Computed values

MACE-MPA-0 (machine-learned potential) gives tetragonal Sn2SrPbO6 (space group P4/mmm, #123) a unit cell volume of 138.9 Å³, a number of atoms in the cell of 10 and a volume per atom of 13.89 Å³.
HSE06 predicts that tetragonal CuKC2 (space group P4_2/mmc, #131) has a volume of the conventional unit cell (Z = 2) of 189.4 Å³.
PBE predicts that perovskite-type Rh3EuB has a unit cell volume of 76.15 Å³ and a number of formula units Z of 1.
PBEsol predicts that monoclinic SnCu2MgOSe3 (space group Cm, #8) has a volume of the conventional unit cell (Z = 2) of 322.8 Å³.
r2SCAN gives orthorhombic Ga8Ag3Er3 (space group Immm, #71) a unit-cell volume of 515.8 Å³ and a number of formula units Z of 2.
PET-OMAD-S (machine-learned potential) predicts that tetragonal InCuMg2Se4 (space group I-42m, #121) has a unit cell volume (16 atoms) of 401.4 Å³.
r2SCAN gives HfMn4 (space group I4/m) a cell volume (10 atoms) of 158.1 Å³.
LDA predicts that Heusler AlCu2Sc has a unit cell volume of 221.2 Å³ and a number of atoms in the cell of 16.